CsBaAsS4 (Pnma) was studied in r2SCAN+rVV10, where its electron mass parallel to the b-axis equals 0.45 m_0, its effective mass of electrons along the crystallographic c axis equals 0.72 m_0 and its a-axis electron effective mass equals 1.1 m_0.